Calculated properties

r2SCAN meta-GGA run on UPtGe (Imm2) finished: elastic constant (C11) = 221 GPa, elastic constant (C12) = 87.2 GPa, elastic constant (C13) = 109 GPa, elastic constant (C22) = 141 GPa, elastic constant (C23) = 77.6 GPa, elastic constant (C33) = 220 GPa
r2SCAN meta-GGA run on ErTi2Ga4 (I4/mmm, #139) finished: elastic constant (C11) = 199 GPa, elastic constant (C12) = 83.7 GPa, elastic constant (C13) = 52.2 GPa, elastic constant (C33) = 174 GPa, elastic constant (C44) = 51.5 GPa, elastic constant (C66) = 102 GPa
r2SCAN meta-GGA run on AgZn8Ga2 (C2/m, #12) finished: elastic constant (C46) = -6.4 GPa
r2SCAN+rVV10 and r2SCAN run on HgCdTe2 (Cm, #8) finished: elastic constant (C44) = 17.2 GPa, elastic constant (C55) = 14.2 GPa, elastic constant (C66) = 9.8 GPa, elastic constant (C15) = 2.1 GPa, elastic constant (C25) = 4.6 GPa, elastic constant (C35) = -6.6 GPa
r2SCAN+rVV10 run on BaBSe3 (P21/c, #14) finished: elastic constant (C46) = 4.0 GPa
r2SCAN meta-GGA run on BaPt2Ga5 (Immm, #71) finished: elastic constant (C11) = 134 GPa, elastic constant (C12) = 62.6 GPa, elastic constant (C13) = 33.5 GPa, elastic constant (C22) = 138 GPa, elastic constant (C23) = 40.7 GPa, elastic constant (C33) = 112 GPa
r2SCAN+U run on BaCuCoF6 (C2, #5) finished: elastic constant (C46) = -10.4 GPa
r2SCAN meta-GGA run on In2Ga5Al (P-1, #2) finished: elastic constant (C45) = -5.8 GPa, elastic constant (C46) = 2.8 GPa, elastic constant (C56) = 7.3 GPa
r2SCAN meta-GGA run on Ba2(O2)F2 (C2/m, #12) finished: elastic constant (C46) = -1.1 GPa
r2SCAN+U run on BaFe2O4 (Cmc21) finished: elastic constant (C44) = 33.1 GPa, elastic constant (C55) = 30.3 GPa, elastic constant (C66) = 32.5 GPa
r2SCAN meta-GGA run on BaTiGe2O7 (C2, #5) finished: elastic constant (C46) = 10.1 GPa
r2SCAN+rVV10 run on TiP2O6F2 (P-3, #147) finished: elastic constant (C15) = -3.9 GPa